Within HSE06 hybrid DFT, HgCu2SiSSe3 (No. 8) is found to have a cell volume V (Z = 2) of 350.5 Å³.
Within PET-OMat-S+D3(BJ) (machine-learned potential), Ag2NaCl3 (No. 139) is found to have a unit-cell volume of 252.8 Å³ and a number of atoms in the cell of 12.
Within r2SCAN meta-GGA, Ca9Nb7O24 (P-1) is found to have a volume of the unit cell (Z = 1) of 496.8 Å³.
Co4W3Ta2 (No. 164) was studied in BEEF-vdW, where its volume of the conventional unit cell equals 130.8 Å³ and its number of atoms in the cell equals 9.
Within r2SCAN meta-GGA, ZrHf2C2 (Immm) is found to have a unit-cell volume (Z = 2) of 152.2 Å³.
Within r2SCAN meta-GGA, Au2Pd3La (No. 191) is found to have a cell volume (Z = 1) of 116.9 Å³ and a volume per atom of 19.48 Å³.
Fe11O16 (No. 1) was studied in r²SCAN+U, where its conventional cell volume equals 302.9 Å³ and its number of atoms in the cell equals 27.
AlY4S3 (No. 139) was studied in r2SCAN meta-GGA, where its conventional cell volume (Z = 2) equals 363.7 Å³.